DFT results

Within r²SCAN+rVV10, CrZr5 (space group P4/mmm, No. 123) is found to have a unit cell volume (Z = 1) of 128.6 Å³.

Within r²SCAN+rVV10, Tm2GeTe4 (space group Pnma) is found to have a unit cell volume of 893.2 Å³ and a number of formula units Z of 4.

Sc4SrO6 (space group Cmcm, No. 63) was studied in r²SCANh, where its unit cell volume equals 526.7 Å³ and its number of atoms in the cell equals 44.

PtV5 (space group P-1, No. 2) was studied in r²SCAN, where its unit cell volume equals 80.64 Å³, its number of formula units Z equals 1 and its volume per atom equals 13.44 Å³.

Within r²SCAN, Fe3Ir (space group P2/m) is found to have a unit cell volume of 51.16 Å³ and a number of formula units Z of 1.

Within WC, RbAg2RhF6 (space group R-3) is found to have a unit cell volume (hexagonal axes, Z = 3) of 494.1 Å³ and a volume per atom of 16.47 Å³.

Within LDA, Nb2V (space group I4/mmm, No. 139) is found to have a unit cell volume (Z = 2) of 93.44 Å³.

PbSn2Ca3Se6 (space group C2/m, No. 12) was studied in PBEsol, where its unit cell volume equals 631.2 Å³, its number of formula units Z equals 2 and its volume per atom equals 26.30 Å³.